B1WC run on Te2SeSO8 [Cm] (remark: doubtful: it includes the strain energy of another functional's geometry) finished: energy of mixing from TeSO4 and TeSeO4 in the Ima2 structure = -0.681 meV/atom